DFT results

ruthenia [P42/mnm, No. 136], (110) plane strained biaxially by +3% / GGA-PBEsol (remark: without LO-TO splitting) / highest zone-center phonon frequency: 696 cm-1; vs experiment: unstrained RuO2 (rutile, P42/mnm): highest zone-centre phonon = 716 cm⁻¹ (single crystal, B2g, highest of Raman-active modes only, Raman scattering)
Ga3Pt5 [Pbam, No. 55], uniaxial [001] strain of -3% / GGA-PBEsol / density of states within about 0.4 eV of the Fermi level: 0.285 states/eV per atom / energy relative to the unstrained cell: 5.329 meV/atom / uniaxial stress, positive in tension: -3.710 GPa
kusachiite (bismuth cuprate) / r2SCAN+U+rVV10 / net magnetic moment: 0.00 μB/atom
Cu3KTe2 [C2/m, No. 12] / r2SCAN meta-GGA / calculated band gap: 0.88 eV
Ga2AgCuCa [I-4m2, No. 119] / r2SCAN meta-GGA / electrons per atom (filled shells, Cu 3d): 9.7 / band centre from the Fermi level (filled shells, Cu 3d): -3.02 eV / electrons per atom (filled shells, Ag 4d): 9.7 / band centre from the Fermi level (filled shells, Ag 4d): -5.45 eV / electrons per atom (filled shells, Ga 4s): 1.4 / band centre from the Fermi level (filled shells, Ga 4s): -6.53 eV
ScNi5 [P6/mmm] / r2SCAN meta-GGA / calculated band gap: 0.00 eV
AlGa2PtSc3Ge2 [Amm2, No. 38] / r2SCAN meta-GGA / shear modulus: 60.3 GPa / Young's modulus: 153 GPa / Poisson ratio: 0.27 / density: 6.79 g/cm³ / hydrostatic bulk modulus: 109 GPa / universal anisotropy index: 0.44
SrBi2O4 [C2/m], Ni on Bi's site, site 4i at 0.42 0 0.73 / r2SCAN+rVV10 with HSE06 band edges (remark: further charges may be stable) / unpaired electrons (charge +1): 2 / unpaired electrons (charge 0): 1 / unpaired electrons (charge -1): 2 / unpaired electrons (charge -2): 1
ScRhCoIn [F-43m], (110) surface, 4.4 Å film / HSE06 hybrid DFT / density of states within about 0.2 eV of the Fermi level: 0.504 states/eV per atom
Fe2ScBa3O9 [P-3m1, No. 164], neutral oxygen vacancy (next to 1 Fe), supercell size: 30 atoms / r2SCAN meta-GGA / density of states within about 0.4 eV of the Fermi level: 0.054 states/eV per atom / spin polarisation near the Fermi level: 82.18 % / net spin moment of the cell: 16 μB / largest spin moment on one atom: 3.621 μB
Ni2YSb2 [P4/nmm, No. 129] / r2SCAN meta-GGA / states at the Fermi level per eV per atom of its element (Y 4d): 0.44 / states at the Fermi level per eV per atom of its element (Ni 3d): 0.43 / states at the Fermi level per eV per atom of its element (Sb 5s): 0.030 / states at the Fermi level per eV per atom of its element (Sb 5p): 0.24
MgGa2O4 [Cm] / r2SCAN meta-GGA / shear modulus: 97.0 GPa / Young's modulus: 249 GPa / Poisson ratio: 0.28 / density: 5.32 g/cm³ / hydrostatic bulk modulus: 192 GPa / universal anisotropy index: 0.56; vs experiment: MgGa2O4 (spinel, Fd-3m): density = 5.298 g/cm³ (X-ray density), bulk modulus = 192 GPa (single crystal, 298 K, derived from measured elastic stiffnesses)
BiAgSeS [P63mc, No. 186], p-type transport / HSE06 + SOC / highest power factor over relaxation time (300 K): 33 ×10¹⁰ W/(m K² s) / highest power factor over relaxation time (600 K): 70 ×10¹⁰ W/(m K² s) / highest power factor over relaxation time (900 K): 91 ×10¹⁰ W/(m K² s)
Bi4AgY2 [P-4m2, No. 115] / r2SCAN+rVV10 / absorption of a small sphere in water (400 to 700 nm): 16 μm²/μm³ / absorption of a small sphere in water (700 to 1350 nm): 6.1 μm²/μm³
BiAg3S4 [I-42m, No. 121] / PBEsol+D3 / calculated band gap: 0.00 eV
TiP2S6 [Fdd2, No. 43] / G0W0 with the Bethe-Salpeter equation (from r2SCAN) / calculated optical gap by G0W0 and the Bethe-Salpeter equation: 2.03 eV / energy of the lowest direct exciton by G0W0 and the Bethe-Salpeter equation: 2.05 eV / calculated binding energy of the exciton that the optical gap counts: 0.59 eV
MgFeSi2O6 [C2/c] / r2SCAN+U / mean Bader basin volume (Mg): 5.0 Å³ / mean Bader basin volume (Fe): 9.4 Å³ / mean Bader basin volume (Si): 2.8 Å³ / mean Bader basin volume (O): 15.2 Å³
MnLa2BaSe5 [I4/mcm, No. 140] / r2SCAN+rVV10 / Neel temperature: 62 K / mean field temperature: 89 K / Curie Weiss temperature: -89 K / magnon bandwidth: 9.2 meV / fastest magnon speed: 7.2 km/s / slowest magnon speed: 4.0 km/s
La2Au4InGa3 [P-4m2] / r2SCAN meta-GGA / colour CIELAB (L*): 80 / colour CIELAB (a*): -1 / colour CIELAB (b*): 12 / colour CIELAB (C*): 12
Be2K2Si6O15 [Cmc21, No. 36] / r2SCAN meta-GGA / electron density of states mass: 0.54 m_e / effective density of conduction states at 300 K: 1e+19 per cm³ / distance to the next conduction band: 0.98 eV / hole mass: 4.6 m_e / hole density of states mass: 4.3 m_e / effective density of valence states at 300 K: 2.3e+20 per cm³
Immm Ti3B4(001) on P63/mmc WS2(0001) / r2SCAN+rVV10 with HSE06 band edges (remark: this method failed a lab check: a barrier's change between two metals on one substrate) / electron barrier: 0.474 eV / hole barrier: 1.03 eV
zinc-blende InP [F-43m] / PBEsol, with HSE06's band energies / acoustic phonons' share of the electrons' resistance, to the nearest 5%: 0.00 % / momentum relaxation time of electrons: 270 fs / electron mobility from full matrix elements, along the best axis: 4600 cm²/(V s) / size of the Seebeck coefficient with 10¹⁸ electrons per cm³, by that model: 160 μV/K / electrons' density-of-states mass on HSE06's bands: 0.10 mₑ / acoustic phonons' share of the holes' resistance, to the nearest 5%: 25 %
CuRh3Cr2 [P4/mmm, No. 123] / GGA-PBEsol / volume: 12.5 Å³/atom
indium orthovanadate-III, sodium atom occupying an indium lattice site, 1/6 substitution / r2SCAN meta-GGA / net spin moment of the cell: 2 μB / largest spin moment on one atom: 0.454 μB
monoclinic Lu2SiO5 (11-1)/cubic InSb (111)A / r2SCAN+rVV10 / work of separation: 0.71 J/m² / shortest distance across: 2.31 Å
zinc-blende cadmium(II) telluride [F-43m, No. 216], phosphorus atom occupying a tellurium lattice site, under the most favorable growth conditions for the defect / r2SCAN+rVV10 with HSE06 band edges / formation energy with Fermi level in mid gap: 0.51 eV
Sn2KBr5 [I4/mcm, No. 140] / r2SCAN+rVV10 / elastic constant (C11): 31.5 GPa / elastic constant (C12): 13.3 GPa / elastic constant (C13): 9.7 GPa / elastic constant (C33): 24.6 GPa / elastic constant (C44): 9.3 GPa / elastic constant (C66): 15.5 GPa
Ni6Co3Cu5 [Cm, No. 8] / r2SCAN meta-GGA / formation energy: 0.08 eV/atom
Ti(0001) on Hf-ended SrHfO3(101) (orthorhombic perovskite structure) / r2SCAN+rVV10 with HSE06 band edges / electron barrier: 1.43 eV
ScY3Sb4 [P2/c, No. 13] / r2SCAN+rVV10 / states at Fermi level with spin-orbit coupling: 0.13 per eV per atom
2H-molybdenum(IV) telluride, cobalt atom occupying a molybdenum lattice site / HSE06 hybrid DFT / transition level above valence band (0/-1): 0.60 eV / transition level below conduction band (0/-1): 0.61 eV / transition level above valence band (-1/-2): 1.15 eV / transition level below conduction band (-1/-2): 0.06 eV
Sn2Ga2Sr [I4/mmm, No. 139] / r2SCAN meta-GGA / plasma frequency: 6.61 eV / rms Fermi velocity: 11.7 ×10⁵ m/s / resistivity times mean free path: 14.2 ×10⁻¹⁶ Ω m² / lowest plasma frequency: 2.52 eV / highest plasma frequency: 7.89 eV / resistivity times mean free path along best axis: 10.2 ×10⁻¹⁶ Ω m²